Computed values

r²SCAN gives La2Pt3GaGe4 [#115] an absorption of a small sphere in water (400 to 700 nm) of 16 μm²/μm³ and an absorption of a small sphere in water (700 to 1350 nm) of 6.7 μm²/μm³.